Crystal, Space group, Theory, Result
Cu₂SiS₃, Imm2, r2SCAN meta-GGA, electron Frohlich coupling 0.272; electron polaron binding 13 meV; electron polaron mass 0.44 m_e; hole Frohlich coupling 0.477; hole polaron binding 23 meV; hole polaron mass 1.3 m_e
β-potassium ditelluride, -, r2SCAN+rVV10 and r2SCAN, electron Frohlich coupling 1.30; electron polaron binding 21 meV; electron polaron mass 0.51 m_e; hole Frohlich coupling 1.94; hole polaron binding 31 meV; hole polaron mass 1.6 m_e
Bi₂Hg₃S₂Cl₈, C2/m, r2SCAN+rVV10 and r2SCAN, electron Frohlich coupling 4.85; electron polaron binding 116 meV; hole Frohlich coupling 5.91; mean longitudinal polar phonon 22 meV
ZnS, P3m1, r2SCAN meta-GGA, electron Frohlich coupling 0.534; electron polaron binding 23 meV; electron polaron mass 0.21 m_e; mean longitudinal polar phonon 42 meV
Sr₃Al₃Ge₂SbO₁₄, P321, r2SCAN meta-GGA, electron Frohlich coupling 2.69; electron polaron binding 142 meV; electron polaron mass 0.76 m_e; hole Frohlich coupling 8.60; mean longitudinal polar phonon 51 meV
Sr₂GaVO₆, Fm3̄m, r2SCAN meta-GGA, electron Frohlich coupling 3.06; electron polaron binding 251 meV; electron polaron mass 4.1 m_e; hole Frohlich coupling 2.71; hole polaron binding 221 meV; hole polaron mass 3.2 m_e
bismuth disulfide (BiS₂), P2₁, r2SCAN+rVV10 and r2SCAN, electron Frohlich coupling 0.742; electron polaron binding 19 meV; electron polaron mass 0.29 m_e; hole Frohlich coupling 1.24; hole polaron binding 31 meV; hole polaron mass 0.94 m_e
BiCdO₂Cl, P2₁/m, r2SCAN+rVV10 and r2SCAN, electron Frohlich coupling 2.46; electron polaron binding 103 meV; electron polaron mass 1.1 m_e; hole Frohlich coupling 4.12; hole polaron binding 176 meV; hole polaron mass 5.4 m_e
La₃ScS₆, Pnnm, r2SCAN meta-GGA, electron Frohlich coupling 1.35; electron polaron binding 49 meV; electron polaron mass 0.68 m_e; hole Frohlich coupling 1.50; hole polaron binding 55 meV; hole polaron mass 0.80 m_e
Y₂Ag₂Te₃S, Cm, r2SCAN+rVV10 and r2SCAN, electron Frohlich coupling 1.19; electron polaron binding 28 meV; electron polaron mass 0.86 m_e; hole Frohlich coupling 0.801; hole polaron binding 19 meV; hole polaron mass 0.44 m_e
Ca2YNbO6, P21/c, r2SCAN meta-GGA, electron Frohlich coupling 3.16; electron polaron binding 230 meV; hole Frohlich coupling 6.82; mean longitudinal polar phonon 70 meV
SrP8N14, Cmcm, r2SCAN meta-GGA, electron Frohlich coupling 2.02; electron polaron binding 168 meV; electron polaron mass 1.5 m_e; mean longitudinal polar phonon 80 meV
Ba2CaGa2P4, C2/m, r2SCAN+rVV10 and r2SCAN, electron Frohlich coupling 0.740; electron polaron binding 23 meV; electron polaron mass 0.37 m_e; mean longitudinal polar phonon 31 meV
Cu₂MgRh₄S₈, R3̄m, r2SCAN meta-GGA, electron Frohlich coupling 0.406; electron polaron binding 7.5 meV; electron polaron mass 0.62 m_e; mean longitudinal polar phonon 18 meV
PtSnF₆, C2/m, r2SCAN+rVV10 and r2SCAN, electron Frohlich coupling 5.14; electron polaron binding 242 meV; hole Frohlich coupling 9.96; mean longitudinal polar phonon 44 meV
Mg₂CdZnO₄, I4̄2m, r2SCAN meta-GGA, electron Frohlich coupling 1.01; electron polaron binding 72 meV; electron polaron mass 0.34 m_e; hole Frohlich coupling 2.63; hole polaron binding 194 meV; hole polaron mass 4.0 m_e